Calculated properties

r2SCAN+rVV10 gives tetragonal Ce2PdCuSb4 in P-4m2 an E_form of -0.85 eV per atom.
r2SCAN meta-GGA predicts that tetragonal MnFe3Ir12 in P4/mmm has an E_form of -0.12 eV per atom.